Simulation summary

Compound	Symmetry	Functional	Remark	Result
TaNbCr2Co2	Imm2	DFT-PBEsol	-	cell volume V 153.3 Å³; number of formula units Z 2
rhombohedral AgCoTe2	R-3m	MACE-MPA-0 (machine-learned potential)	-	cell volume V (hexagonal axes) 295.7 Å³; number of formula units Z 3
rhombohedral Hg3MoO6	R3m	r²SCAN+D4	-	cell volume V (hexagonal axes, Z = 3) 482.1 Å³
trigonal CdCo7O8	P3m1	MACE-MPA-0 (machine-learned potential)	not the ground state	cell volume V (16 atoms) 206.1 Å³; volume per atom 12.88 Å³
monoclinic ZnAlInS2Te2	C2	DFT-PBEsol	-	cell volume V (14 atoms) 374.2 Å³
cubic HfFeRhIn	F-43m	AM05	-	cell volume V 248.8 Å³; number of formula units Z 4; volume per atom 15.55 Å³
orthorhombic zinc germanium nitride	Pca21	DFT-r2SCAN	-	cell volume V 364.5 Å³; number of atoms in the cell 32
trigonal B2NP	P3m1	PET-OMat-S (machine-learned potential)	-	cell volume V 35.21 Å³; number of atoms in the cell 4; volume per atom 8.802 Å³